{"compound": "monoclinic BaO8P2Si", "space_group": "#12", "system": "600 K", "method": "r2SCAN meta-GGA", "median vg (heat carriers, highest-κ direction) [km s⁻¹]": 3.0, "median lifetime of heat-carrying phonons along the direction of highest thermal conductivity [ps]": 0.60}
{"compound": "rhombohedral Al2MgS2Se2", "space_group": "#166", "system": "300 K", "method": "r2SCAN+rVV10", "median group velocity of heat-carrying phonons along the direction of lowest thermal conductivity [km s⁻¹]": 1.7, "median τ of heat-carrying phonons along the direction of lowest κ [ps]": 69}
{"compound": "trigonal BaMnO8P2", "space_group": "#147", "system": "300 K", "method": "r2SCAN+U", "median vg (heat carriers, highest-κ direction) [km s⁻¹]": 2.4, "median lifetime of heat-carrying phonons along the direction of highest thermal conductivity [ps]": 3.4}
{"compound": "orthorhombic CaNb2O4", "space_group": "#57", "system": "300 K", "method": "r2SCAN meta-GGA", "median group velocity of heat-carrying phonons along the direction of lowest thermal conductivity [km s⁻¹]": 3.1, "median τ of heat-carrying phonons along the direction of lowest κ [ps]": 22}
{"compound": "monoclinic Cu2NiO5Si", "space_group": "#12", "system": "300 K", "method": "r2SCAN+U", "median group velocity of heat-carrying phonons along the direction of lowest thermal conductivity [km s⁻¹]": 2.3, "median τ of heat-carrying phonons along the direction of lowest κ [ps]": 17}
{"compound": "trigonal AgAsO6Te", "space_group": "#163", "system": "300 K", "method": "r2SCAN meta-GGA", "median vg (heat carriers, highest-κ direction) [km s⁻¹]": 2.1, "median lifetime of heat-carrying phonons along the direction of highest thermal conductivity [ps]": 3.0}
{"compound": "Ba2MgAsP", "space_group": "Cmc21", "system": "at 600 K", "method": "r2SCAN+rVV10", "median vg (heat carriers, highest-κ direction) [km s⁻¹]": 1.7, "median lifetime of heat-carrying phonons along the direction of highest thermal conductivity [ps]": 6.6}
{"compound": "tetragonal AgLaOTe", "space_group": "#129", "system": "300 K", "method": "r2SCAN meta-GGA", "median group velocity of heat-carrying phonons along the direction of lowest thermal conductivity [km s⁻¹]": 2.0, "median τ of heat-carrying phonons along the direction of lowest κ [ps]": 14}